First-principles data

trigonal GaBP$_2$ (No. 164)
functional: r2SCAN
unit cell volume (8 atoms): 116.0 Å³

InBN2 (P3m1)
functional: vdW-DF
unit cell volume (Z = 1): 45.04 Å³

orthorhombic Ag$_2$In intermetallic (No. 63)
functional: r2SCAN
unit cell volume (12 atoms): 227.2 Å³
volume per atom: 18.93 Å³

monoclinic cesium chromium selenide Cs$_2$Cr$_3$Se$_4$ (No. 8)
functional: r2SCAN
unit cell volume (Z = 2): 549.7 Å³

monoclinic Y$_4$P$_4$Te$_3$Se (No. 8)
functional: r2SCAN
unit cell volume: 577.6 Å³
number of atoms in the cell: 24

MgNiSiO4 (Pnma)
functional: r²SCAN+U
unit cell volume: 285.6 Å³
number of formula units Z: 4

triclinic Cu$_4$P$_3$S$_4$ (No. 2)
functional: r2SCAN
unit cell volume: 400.7 Å³
number of formula units Z: 2

L12 ScAl3 (Pm-3m)
functional: MACE-MPA-0 (a learned potential that was trained on PBE), at its own relaxed structure and not DFT's
unit cell volume: 69.20 Å³
number of formula units Z: 1
volume per atom: 17.30 Å³